Calculations on BeCdSSe [P3m1] (-3.6% biaxial strain in the (0001) plane, other dimensions held) with PBEsol+D3(BJ) yield a computed lowest direct bandgap of 0.702 eV.
With r2SCAN, we obtain for MgNiSn [Pnma] an atomic volume of 18.1 Å^3/atom.